Calculated properties

According to DFT-PBEsol, Al1 Cu1 Hf1 Ni1 in F4̄3m has an elastic stiffness coefficient c44 of 72.19 GPa, a polarization-averaged intraband plasma energy of 3.911 eV, a mean ρ0 × λ over crystal directions of 14.95 10⁻¹⁶ Ω m², a polycrystalline Poisson's ratio ν (Hill average) of 0.346, a longitudinal acoustic velocity (polycrystalline average) of 4.923 km s⁻¹ and a speed of sound (shear waves, polycrystal) of 2.387 km s⁻¹.

According to r²SCAN+rVV10, a-Ge₄₉Sb₁₅S₃₆ (remark: a learned potential made the glass; this method failed its lab check; its conductivities tend to be low) has a thermal conductivity (Allen-Feldman, 300 K) of 0.223 W m-1 K-1 and a thermal diffusivity (300 K) of 0.144 mm²/s.